PbSnS3 (Pnma), at 600 K
functional: r2SCAN+rVV10
force from third-order IFCs as % of that from second-order IFCs at classical thermal displacements: 24
percent of heat-carrying phonon scattering due to four-phonon processes: 15
coherence contribution to lattice thermal conductivity in percent: 22

fluorapatite (Ca₅P₃O₁₂F), evaluated at temperature T = 300 K
functional: DFT-r2SCAN
force from third-order IFCs as % of that from second-order IFCs at classical thermal displacements: 14

chalcopyrite-type ZnSiP₂, evaluated at temperature T = 300 K
functional: DFT-r2SCAN
force from third-order IFCs as % of that from second-order IFCs at classical thermal displacements: 16
percent of heat-carrying phonon scattering due to four-phonon processes: 6
coherence contribution to lattice thermal conductivity in percent: 1

hexagonal GaInZn₄O₇ (P6₃/mmc), evaluated at temperature T = 600 K
functional: DFT-r2SCAN
force from third-order IFCs as % of that from second-order IFCs at classical thermal displacements: 26
percent of heat-carrying phonon scattering due to four-phonon processes: 17
coherence contribution to lattice thermal conductivity in percent: 5

CuNbO3F (P-1), at 300 K
functional: DFT-r2SCAN
force from third-order IFCs as % of that from second-order IFCs at classical thermal displacements: 15
percent of heat-carrying phonon scattering due to four-phonon processes: 9
coherence contribution to lattice thermal conductivity in percent: 6

orthorhombic WRb₂S₄ (Pnma), evaluated at temperature T = 300 K
functional: r2SCAN+rVV10
force from third-order IFCs as % of that from second-order IFCs at classical thermal displacements: 18
percent of heat-carrying phonon scattering due to four-phonon processes: 23
coherence contribution to lattice thermal conductivity in percent: 31

Bi3CoO7 (Ama2), at 600 K
functional: r2SCAN+U
force from third-order IFCs as % of that from second-order IFCs at classical thermal displacements: 21
percent of heat-carrying phonon scattering due to four-phonon processes: 12
coherence contribution to lattice thermal conductivity in percent: 44

TlBiS2 (R-3m), at 300 K
functional: r2SCAN+rVV10
force from third-order IFCs as % of that from second-order IFCs at classical thermal displacements: 23
percent of heat-carrying phonon scattering due to four-phonon processes: 19
coherence contribution to lattice thermal conductivity in percent: 19

double perovskite TaInBa₂O₆, evaluated at temperature T = 600 K
functional: DFT-r2SCAN
force from third-order IFCs as % of that from second-order IFCs at classical thermal displacements: 21
percent of heat-carrying phonon scattering due to four-phonon processes: 22
coherence contribution to lattice thermal conductivity in percent: 16

BaSrTa2O7 (Immm), at 600 K
functional: DFT-r2SCAN
force from third-order IFCs as % of that from second-order IFCs at classical thermal displacements: 20
percent of heat-carrying phonon scattering due to four-phonon processes: 13
coherence contribution to lattice thermal conductivity in percent: 30

Ba3Co(CN)3 (P63/m), at 300 K
functional: DFT-r2SCAN
force from third-order IFCs as % of that from second-order IFCs at classical thermal displacements: 18

rhombohedral Fe₃Ti₂Sb₂ (R3m), evaluated at temperature T = 600 K
functional: DFT-r2SCAN
force from third-order IFCs as % of that from second-order IFCs at classical thermal displacements: 21
percent of heat-carrying phonon scattering due to four-phonon processes: 5
coherence contribution to lattice thermal conductivity in percent: 4

monoclinic Ga₂Cu₂Se₃S (C2), evaluated at temperature T = 600 K
functional: DFT-r2SCAN
force from third-order IFCs as % of that from second-order IFCs at classical thermal displacements: 30
percent of heat-carrying phonon scattering due to four-phonon processes: 22
coherence contribution to lattice thermal conductivity in percent: 5

trirutile-type MgBi₂O₆, evaluated at temperature T = 600 K
functional: DFT-r2SCAN
force from third-order IFCs as % of that from second-order IFCs at classical thermal displacements: 22
percent of heat-carrying phonon scattering due to four-phonon processes: 9
coherence contribution to lattice thermal conductivity in percent: 6

Ga2TeSe2 (I41md), at 300 K
functional: r2SCAN+rVV10
force from third-order IFCs as % of that from second-order IFCs at classical thermal displacements: 19
percent of heat-carrying phonon scattering due to four-phonon processes: 14
coherence contribution to lattice thermal conductivity in percent: 2

orthorhombic In₂AuCuS₄ (Fmm2), evaluated at temperature T = 300 K
functional: DFT-r2SCAN
force from third-order IFCs as % of that from second-order IFCs at classical thermal displacements: 23
percent of heat-carrying phonon scattering due to four-phonon processes: 11
coherence contribution to lattice thermal conductivity in percent: 4

orthorhombic MoInZnO₄ (Imma), evaluated at temperature T = 300 K
functional: r2SCAN+U
force from third-order IFCs as % of that from second-order IFCs at classical thermal displacements: 17
percent of heat-carrying phonon scattering due to four-phonon processes: 5
coherence contribution to lattice thermal conductivity in percent: 1

hexagonal elpasolite AlNaCs₂F₆, evaluated at temperature T = 300 K
functional: DFT-r2SCAN
force from third-order IFCs as % of that from second-order IFCs at classical thermal displacements: 20
percent of heat-carrying phonon scattering due to four-phonon processes: 12
coherence contribution to lattice thermal conductivity in percent: 13

CsCoF3 (C2/m), at 300 K
functional: r2SCAN+U
force from third-order IFCs as % of that from second-order IFCs at classical thermal displacements: 27
percent of heat-carrying phonon scattering due to four-phonon processes: 9
coherence contribution to lattice thermal conductivity in percent: 16

β-ReCl₄, evaluated at temperature T = 300 K
functional: r2SCAN+rVV10
force from third-order IFCs as % of that from second-order IFCs at classical thermal displacements: 16
percent of heat-carrying phonon scattering due to four-phonon processes: 17
coherence contribution to lattice thermal conductivity in percent: 9

tetragonal AlInMgTe₄ (I4̄), evaluated at temperature T = 600 K
functional: r2SCAN+rVV10
force from third-order IFCs as % of that from second-order IFCs at classical thermal displacements: 28
percent of heat-carrying phonon scattering due to four-phonon processes: 16
coherence contribution to lattice thermal conductivity in percent: 4

rhombohedral LaSrAsTe (R3m), evaluated at temperature T = 600 K
functional: r2SCAN+rVV10
force from third-order IFCs as % of that from second-order IFCs at classical thermal displacements: 25
percent of heat-carrying phonon scattering due to four-phonon processes: 17
coherence contribution to lattice thermal conductivity in percent: 3

CrIr3 (Pm-3m), at 300 K
functional: DFT-r2SCAN
force from third-order IFCs as % of that from second-order IFCs at classical thermal displacements: 14
percent of heat-carrying phonon scattering due to four-phonon processes: 12
coherence contribution to lattice thermal conductivity in percent: 1

tetragonal In₅AgSe₄S₄ (P4̄2m), evaluated at temperature T = 300 K
functional: r2SCAN+rVV10
force from third-order IFCs as % of that from second-order IFCs at classical thermal displacements: 20
percent of heat-carrying phonon scattering due to four-phonon processes: 25
coherence contribution to lattice thermal conductivity in percent: 7

trigonal GaSiAsS (P3m1), evaluated at temperature T = 600 K
functional: r2SCAN+rVV10
force from third-order IFCs as % of that from second-order IFCs at classical thermal displacements: 22
percent of heat-carrying phonon scattering due to four-phonon processes: 17
coherence contribution to lattice thermal conductivity in percent: 0.00

cubic Ti₇SiN₈ (Fm3̄m), evaluated at temperature T = 300 K
functional: DFT-r2SCAN
force from third-order IFCs as % of that from second-order IFCs at classical thermal displacements: 14
percent of heat-carrying phonon scattering due to four-phonon processes: 3

trigonal Rb₆OTe₂ (P3̄m1), evaluated at temperature T = 300 K
functional: r2SCAN+rVV10
force from third-order IFCs as % of that from second-order IFCs at classical thermal displacements: 25
percent of heat-carrying phonon scattering due to four-phonon processes: 19
coherence contribution to lattice thermal conductivity in percent: 17

trigonal CaMg₂P₂O₈ (P3̄), evaluated at temperature T = 300 K
functional: DFT-r2SCAN
force from third-order IFCs as % of that from second-order IFCs at classical thermal displacements: 14

monoclinic Ga₂Mg₂CaN₄ (Cm), evaluated at temperature T = 600 K
functional: DFT-r2SCAN
force from third-order IFCs as % of that from second-order IFCs at classical thermal displacements: 23
percent of heat-carrying phonon scattering due to four-phonon processes: 10
coherence contribution to lattice thermal conductivity in percent: 10

tetragonal BiSr₄NTe (I4mm), evaluated at temperature T = 300 K
functional: r2SCAN+rVV10
force from third-order IFCs as % of that from second-order IFCs at classical thermal displacements: 17
percent of heat-carrying phonon scattering due to four-phonon processes: 13
coherence contribution to lattice thermal conductivity in percent: 5

triclinic NiCaP₂O₇ (P1̄), evaluated at temperature T = 600 K
functional: r2SCAN+U
force from third-order IFCs as % of that from second-order IFCs at classical thermal displacements: 19
percent of heat-carrying phonon scattering due to four-phonon processes: 17
coherence contribution to lattice thermal conductivity in percent: 31

monoclinic CdEuB₅O₁₀ (P2₁/c), evaluated at temperature T = 600 K
functional: DFT-r2SCAN
force from third-order IFCs as % of that from second-order IFCs at classical thermal displacements: 16
percent of heat-carrying phonon scattering due to four-phonon processes: 9
coherence contribution to lattice thermal conductivity in percent: 39